Q: What does MEAM (force field) give for hexagonal TiN in P63/mmc?
A: The cell volume is 77.50 Å³, the number of formula units Z is 4 and the volume per atom is 9.687 Å³.

Task: estimate the rSCAN result for MgPbSnS3 in P3m1.
Answer: volume of the unit cell 137.8 Å³ and number of formula units Z 1

Q: What does PBE give for HfZrTiO6 in Imm2?
A: The cell volume V is 189.9 Å³ and the number of atoms in the cell is 18.

Task: estimate the r²SCAN result for KTcTlH9 in P3m1.
Answer: unit-cell volume 146.3 Å³ and number of atoms in the cell 12

Q: What does PBEsol give for BiRuO3 in R3m?
A: The unit cell volume (hexagonal axes, Z = 3) is 188.2 Å³.

Task: estimate the r²SCAN result for Mg2Pd3Ga in P-3m1.
Answer: cell volume (Z = 1) 90.80 Å³

Task: estimate the LDA+U result for trigonal ScCu2GaO4 in P-3m1.
Answer: unit-cell volume (Z = 1) 91.63 Å³

Task: estimate the N12 result for cubic CaIn5O8 in F-43m.
Answer: volume of the unit cell (Z = 4) 789.2 Å³ and volume per atom 14.09 Å³

Q: What does r2SCAN+D3(BJ)-ATM give for tetragonal LaZr2Zn in P4/mmm?
A: The cell volume is 91.38 Å³ and the number of formula units Z is 1.

Task: estimate the LDA result for ScTiNi in Pnma.
Answer: conventional cell volume 187.8 Å³, number of atoms in the cell 12 and volume per atom 15.65 Å³

Q: What does rVV10 give for 1T-SiTe2 in P-3m1?
A: The cell volume V is 86.26 Å³ and the number of atoms in the cell is 3.

Task: estimate the MACE-MPA-0 (machine-learned potential) result for LaPrSc2Pt4Ge4 in C2/m.
Answer: unit cell volume 484.9 Å³ and number of formula units Z 2

Q: What does HSE12 give for tetragonal Pt2AgAu5 in I4/mmm?
A: The cell volume V is 270.0 Å³, the number of formula units Z is 2 and the volume per atom is 16.87 Å³.

Task: estimate the SevenNet-0 (machine-learned potential) result for tetragonal ScCoNiB2 in I-4m2.
Answer: volume of the unit cell 102.7 Å³, number of atoms in the cell 10 and volume per atom 10.27 Å³

Task: estimate the r2SCAN+U result for monoclinic Fe2P2O7 in C2/m.
Answer: volume of the conventional unit cell (22 atoms) 244.6 Å³

Task: estimate the rigid-ion Morse (force field) result for monoclinic GeSiO4 in P2/m.
Answer: cell volume V 53.21 Å³ and number of formula units Z 1

Task: estimate the r2SCAN+rVV10 result for rhombohedral KTl2HoCl6 in R-3.
Answer: volume of the unit cell (hexagonal axes, Z = 3) 935.7 Å³ and volume per atom 31.19 Å³

Q: What does r²SCAN give for monoclinic Ag5CuSn2 in Pm?
A: The volume of the unit cell (8 atoms) is 144.6 Å³.

Task: estimate the PBE result for trigonal Zn2SSe in P3m1.
Answer: unit-cell volume 174.9 Å³, number of formula units Z 2 and volume per atom 21.87 Å³

Q: What does r2SCAN+rVV10 give for monoclinic HfTi2O6 in C2/m?
A: The conventional cell volume is 204.3 Å³ and the number of atoms in the cell is 18.

Q: What does BLYP give for cubic LiCo2Sn in Fm-3m?
A: The volume of the conventional unit cell (Z = 4) is 219.7 Å³ and the volume per atom is 13.73 Å³.

Q: What does r²SCAN give for hexagonal MgAg3Zn3 in P63/m?
A: The unit cell volume is 223.2 Å³ and the number of atoms in the cell is 14.

Q: What does r²SCAN give for rhombohedral LiBiO3 in R-3?
A: The unit-cell volume (hexagonal axes) is 373.0 Å³ and the number of formula units Z is 6.

Q: What does PET-OMat-S (machine-learned potential) give for monoclinic Ti2CrN3 in C2/m?
A: The cell volume V (24 atoms) is 223.1 Å³ and the volume per atom is 9.298 Å³.

Task: estimate the r²SCAN result for B2O3 in P61.
Answer: unit cell volume (Z = 6) 215.7 Å³

Q: What does r2SCAN+U give for hexagonal BaCoO3?
A: The volume of the unit cell (Z = 2) is 132.4 Å³ and the volume per atom is 13.24 Å³.

Q: What does r²SCAN give for orthorhombic Ta2O5 in Cmmm?
A: The volume of the unit cell (Z = 2) is 193.0 Å³ and the volume per atom is 13.78 Å³.

Task: estimate the r2SCAN+rVV10 result for Rb2Ni3Se4 in Fddd.
Answer: conventional cell volume 1727 Å³ and number of atoms in the cell 72

Task: estimate the HSE06 result for Cs4WO5 in I4.
Answer: unit cell volume (Z = 2) 480.1 Å³ and volume per atom 24.00 Å³

Q: What does r2SCAN+rVV10 give for monoclinic C15H17NO3 in P21?
A: The unit cell volume (72 atoms) is 643.0 Å³.

Task: estimate the r²SCAN result for monoclinic SrZnSeO5 in C2/c.
Answer: unit cell volume (32 atoms) 390.6 Å³ and volume per atom 12.21 Å³

Task: estimate the PBEsol result for InSn3 in I4/mmm.
Answer: volume of the conventional unit cell 210.0 Å³ and number of formula units Z 2